PET-MAD-S 1.6 (machine-learned potential) predicts that GaAl3PSbAs2 (Amm2, #38) has a conventional cell volume of 380.4 Å³ and a number of formula units Z of 2.

r2SCAN meta-GGA gives AgSi2As3 (Cc, #9) a conventional cell volume (Z = 4) of 533.8 Å³.

DFT (PBEsol) gives CsCl-type cesium bromide a conventional cell volume (Z = 1) of 76.59 Å³.

B3LYP gives YGa (Cmcm, #63) a conventional cell volume (Z = 4) of 197.4 Å³.

HSE06 hybrid DFT gives Mg2AlNbO6 (R3, #146) a conventional cell volume (hexagonal axes, Z = 3) of 300.1 Å³ and a volume per atom of 10.00 Å³.

HSE06 hybrid DFT predicts that Ta2NbRh (P4/mmm) has a conventional cell volume of 66.46 Å³, a number of atoms in the cell of 4 and a volume per atom of 16.62 Å³.

DFT (PBEsol) gives AgNaSn2I6 (R3, #146) a conventional cell volume (hexagonal axes) of 1113 Å³ and a number of formula units Z of 3.

r2SCAN+D3(BJ) predicts that antimony trifluoride (SbF3) (Ama2, #40) (remark: doubtful: two programs disagree under rev-vdW-DF2) has a conventional cell volume (16 atoms) of 244.3 Å³.

r2SCAN meta-GGA predicts that CaCd2ZnS4 (R3m) has a conventional cell volume (hexagonal axes, 24 atoms) of 603.4 Å³.

r2SCAN meta-GGA predicts that NbMoAs2S4 (R3m, #160) has a conventional cell volume (hexagonal axes) of 510.5 Å³ and a number of formula units Z of 3.

DFT (PBEsol) gives vanadium(III) oxyfluoride (VOF) (R-3m, #166) a conventional cell volume (hexagonal axes, 18 atoms) of 171.7 Å³.

r2SCAN meta-GGA gives RhCuAuZn (Pmmm, #47) a conventional cell volume of 55.80 Å³, a number of atoms in the cell of 4 and a volume per atom of 13.95 Å³.